DFT results

r²SCAN run on CsSrCuF6 [Imma] finished: E_form = -2.87 eV atom⁻¹
r²SCAN run on Hf2N2Se [P63/mmc], evaluated at temperature T = 600 K finished: third-order force as a percentage of the second-order force for classical thermal displacements = 18, 4ph percentage of the scattering rate of heat-carrying modes = 10, percentage contribution of tunneling to thermal conductivity = 2
HSE run on K2CrBr4 [P4/mmm] finished: calculated electronic band gap = 4.23 eV
r²SCAN with spin–orbit coupling run on Ba2GaSnAs [P21/m], electron carriers (remark: The undoped crystal's own electrons and holes change the coefficient by 10 μV/K or more up to 10¹⁹ per cm³ at 300 K, up to 10²⁰ at 600 K and up to 10²⁰ at 900 K, and the second set's often at heavier doping and lower temperature too. Those values, of which some even have their sign reversed, hang on the gap, and on giving electrons and holes the same relaxation time. r2SCAN usually makes a gap too narrow. HSE06 gives these bands a gap of 0.22 eV) finished: Seebeck coefficient at 300 K and a carrier concentration of 1e+19 cm⁻³ = -78 μV K⁻¹, Seebeck coefficient at 300 K and a carrier concentration of 1e+20 cm⁻³ = -159 μV K⁻¹, Seebeck coefficient at 300 K and a carrier concentration of 1e+21 cm⁻³ = -38 μV K⁻¹
r²SCAN run on CsSnP [P63mc] finished: compression modulus = 29 GPa
r²SCAN+rVV10 run on C13H10BrN3O2 [P-1] finished: average C Bader charge = 0.34 e, average H Bader charge = 0.08 e, average O Bader charge = -1.18 e, average N Bader charge = -0.92 e, average Br Bader charge = -0.09 e
HSE run on La2ScAlO6 [P21/c], Eu on La's site finished: acceptor ionization energy (0/-) = 3.19 eV, Ec − ε(0/-) = 2.72 eV
r²SCAN+U run on FeSb(P2O7)2 [Pna21] finished: hole effective mass along the a axis = 20 m_e